First-principles data

- RhNi5Cu6 (P2/m): PBEsol+DMFT electronic specific heat coefficient Cel/T 70.63 mJ/(mol K²)
- V2NiAl2B2 (Cmmm), -3% biaxial strain in the (001) plane: PBEsol+DMFT electronic specific heat coefficient Cel/T 11.060 mJ/(mol K²)
- Ag1 Co3 Rh1 (R3m): PBEsol+DMFT electronic specific heat coefficient Cel/T 90.40 mJ/(mol K²)
- Y3CoZn2Al3 (P-62m): PBEsol+DMFT electronic specific heat coefficient Cel/T 24.642 mJ/(mol K²)
- Ca3 Hf1 Mo1 O7 (I4mm): PBEsol+DMFT electronic specific heat coefficient Cel/T 16.70 mJ/(mol K²)
- In1 N2 Si1 Ti4 (P-6m2): PBEsol+DMFT electronic specific heat coefficient Cel/T 13.088 mJ/(mol K²)
- Al2 Pt4 Ti1 Y1 (P-6m2), at the lattice parameters of YScPt4Al2: PBEsol+DMFT electronic specific heat coefficient Cel/T 13.016 mJ/(mol K²)
- Co3 Ni3 Pd2 (Pmmm): PBEsol+DMFT electronic specific heat coefficient Cel/T 304.80 mJ/(mol K²)
- Ag1 Co6 Ni1 (P4/mmm): PBEsol+DMFT electronic specific heat coefficient Cel/T 187.20 mJ/(mol K²)
- ordered MoS0.4Se0.8Te0.8 (P3m1): PBEsol+DMFT electronic specific heat coefficient Cel/T 2.457 mJ/(mol K²)
- As2 Rh2 Sr1 (I4/mmm): PBEsol+DMFT electronic specific heat coefficient Cel/T 8.330 mJ/(mol K²)
- As2 La2 O2 Ti1 Zn1 (P-4m2), +1.5% [100] uniaxial strain, lateral dimensions fixed: PBEsol+DMFT electronic specific heat coefficient Cel/T 13.928 mJ/(mol K²)
- O1 V2 Zr1 (Cmmm): PBEsol+DMFT electronic specific heat coefficient Cel/T 16.832 mJ/(mol K²)
- γ′-TiCo3, +2.4% strain applied along the [111] axis: PBEsol+DMFT electronic specific heat coefficient Cel/T 24.128 mJ/(mol K²)
- L12 VCo3(311) slab, 4.2 Å thick layer: PBEsol+DMFT electronic specific heat coefficient Cel/T 26.656 mJ/(mol K²)
- Ag2 In1 Ti1 (F-43m), at the lattice parameters of ZrAg2In: PBEsol+DMFT electronic specific heat coefficient Cel/T 11.216 mJ/(mol K²)
- FeGa4Al (I4/mcm), +3% uniaxial strain along [110], other dimensions held: PBEsol+DMFT electronic specific heat coefficient Cel/T 17.112 mJ/(mol K²)
- Au1 Pt1 Ti1 Zn1 (I-4m2): PBEsol+DMFT electronic specific heat coefficient Cel/T 7.736 mJ/(mol K²)
- Pd2 Pt6 Ru1 (Immm): PBEsol+DMFT electronic specific heat coefficient Cel/T 55.413 mJ/(mol K²)
- Ni1 S4 Sc2 (Fd-3m): PBEsol+DMFT (remark: not the ground state) electronic specific heat coefficient Cel/T 47.243 mJ/(mol K²)
- In4 Ir1 Ni1 (P4/mmm), at the lattice parameters of IrNiSn4: PBEsol+DMFT electronic specific heat coefficient Cel/T 6.222 mJ/(mol K²)
- TiTaPt2Al4 (Pmm2): PBEsol+DMFT electronic specific heat coefficient Cel/T 15.744 mJ/(mol K²)
- Ga1 Rh1 Zn2 (P63/mmc): PBEsol+DMFT electronic specific heat coefficient Cel/T 4.244 mJ/(mol K²)
- Co5 Mn1 (P-62m): PBEsol+DMFT electronic specific heat coefficient Cel/T 48.840 mJ/(mol K²)
- VGa12 (Im-3): PBEsol+DMFT electronic specific heat coefficient Cel/T 20.75 mJ/(mol K²)
- Y2CoRu3P4 (C222), -1% biaxial strain in the (001) plane: PBEsol+DMFT electronic specific heat coefficient Cel/T 20.42 mJ/(mol K²)
- LaRu2Sb2 (I4/mmm): PBEsol+DMFT electronic specific heat coefficient Cel/T 7.795 mJ/(mol K²)
- Ag3 Al2 Cu3 Ni2 (Pm): PBEsol+DMFT electronic specific heat coefficient Cel/T 24.65 mJ/(mol K²)
- Te2 V1 (P63mc), at 0.5 GPa: PBEsol+DMFT electronic specific heat coefficient Cel/T 15.246 mJ/(mol K²)
- C1 Fe6 N2 (P-31m), at 15 GPa: PBEsol+DMFT electronic specific heat coefficient Cel/T 64.827 mJ/(mol K²)
- As2 Mn1 Sc6 (P-62m): PBEsol+DMFT electronic specific heat coefficient Cel/T 11.502 mJ/(mol K²)
- Si2 V1 (Cmcm), at the lattice parameters of TiSi2: PBEsol+DMFT electronic specific heat coefficient Cel/T 6.441 mJ/(mol K²) [measured: unstrained Si2 V1 (P6222): Sommerfeld coefficient = 6.06 mJ/(mol K²) (low-temperature specific heat)]